{"compound": "Ga₄Se₃", "space_group": "Pnnm", "method": "vdW-DF-cx", "total magnetic moment [μB/formula unit]": 0.00}
{"compound": "Sr2MgBr6", "space_group": "R-3", "method": "HSE06+D3", "total magnetic moment [μB/formula unit]": 0.00}
{"compound": "SnThH", "space_group": "Cmcm", "method": "DFT-r2SCAN", "total magnetic moment [μB/formula unit]": 0.00}
{"compound": "Cs₂GeSe₄", "space_group": "C2/m", "method": "r2SCAN+rVV10", "total magnetic moment [μB/formula unit]": 0.00}
{"compound": "Pt₂FeMn", "space_group": "I-4m2", "method": "DFT-r2SCAN", "remark": "not the ground state", "total magnetic moment [μB/formula unit]": 7.89}
{"compound": "SnZr₂O₅", "space_group": "Pnma", "method": "r2SCAN+rVV10", "total magnetic moment [μB/formula unit]": 0.00}
{"compound": "Al₃CuLi₄O₈", "space_group": "R-3m", "method": "DFT-r2SCAN", "total magnetic moment [μB/formula unit]": 0.00}
{"compound": "Cr₂PbSe₄", "space_group": "P2/m", "method": "DFT-r2SCAN", "total magnetic moment [μB/formula unit]": 6.00}